Calculated properties

## BP (R$\bar{3}$m)
GFN1-xTB (tight binding) results
volume of the conventional unit cell (hexagonal axes): 145.3 Å³
number of atoms in the cell: 12

## B2 AlPt
PBEsol results
unit cell volume: 28.65 Å³
number of formula units Z: 1
volume per atom: 14.32 Å³

## Sr$_3$GeO$_5$ (P$\bar{4}$3m)
HSE06 results
unit cell volume (9 atoms): 149.6 Å³
volume per atom: 16.62 Å³

## ThAl (Cmcm)
r2SCAN results
unit cell volume (8 atoms): 216.2 Å³

## Lu$_2$RuAl$_3$ (P6$_3$/mmc)
r2SCAN results
conventional cell volume: 218.8 Å³
number of atoms in the cell: 12
volume per atom: 18.23 Å³

## Cs2Sn2Cl3I3 (P-4m2)
PBE results
unit-cell volume: 438.8 Å³
number of formula units Z: 1

## La2InGaC2O2 (P3m1)
r2SCAN results
cell volume V: 133.3 Å³
number of formula units Z: 1

## Zr3Hf3N8 (R-3m)
BLYP results
unit cell volume (hexagonal axes): 584.6 Å³
number of atoms in the cell: 42

## Te$_2$I (Pmmm)
optB86b-vdW results
cell volume (3 atoms): 103.1 Å³

## Sr (Fm$\bar{3}$m)
PBE0 results
unit cell volume: 222.8 Å³
number of atoms in the cell: 4

## C$_6$H$_6$Se$_4$ (P2$_1$)
rVV10 results
volume of the conventional unit cell (32 atoms): 444.0 Å³

## Mn$_5$CuSe$_6$ (R$\bar{3}$)
MACE-MPA-0 (machine-learned potential) results
remark: not the ground state
conventional cell volume (hexagonal axes, Z = 3): 707.8 Å³

## InSb (P63/mmc)
PBEsol results
unit cell volume: 110.7 Å³
number of atoms in the cell: 4

## IrV$_3$O$_9$ (C2/c)
r2SCAN+U results
unit cell volume (Z = 4): 798.7 Å³
volume per atom: 15.36 Å³

## NbFeB (P-62m)
r2SCAN+rVV10 results
cell volume V (9 atoms): 99.45 Å³

## ordered Cd$_{0.6}$Hg$_{0.4}$S$_{0.6}$Te$_{0.4}$ (I$\bar{4}$m2)
SevenNet-0 (machine-learned potential) results
unit cell volume (20 atoms): 604.9 Å³